First-principles data

Compound  Symmetry  System  Method  Result  experiment
orthorhombic Cu2Au4Ge  Cmmm, #65  -  HSE06  theoretical band gap 0.00 eV  -
rhombohedral MgZr3Fe8  R3m, #160  -  r2SCAN  states at the Fermi level 0.49 per eV per atom  -
wurtzite-stannite Cu2HgGeS4  Pmn21  at 8 GPa  HSE06  theoretical band gap 1.58 eV  Cu2HgGeS4 (high-temperature orthorhombic, Pmn21) at ambient pressure: band gap = 1.6 eV
cubic ordered Mg0.75Hg0.25S  P-43m, #215  mobile electrons  HSE06+SOC  Seebeck coefficient at 300 K (doping 1e+18 per cm³) -307 μV/K; Seebeck coefficient at 300 K (doping 1e+19 per cm³) -131 μV/K; Seebeck coefficient at 300 K (doping 1e+20 per cm³) -35 μV/K  -